Simulation summary

Crystal  Space group  Functional  Electron mass (in the ab plane) [m_e]  Electron mass (along c) [m_e]
rhombohedral Cr₃Na₃GeO₈  No. 166  r2SCAN+U  1.2  4.0
LiAc3Co2O9  P-3m1  r2SCAN+U  1.2  1.6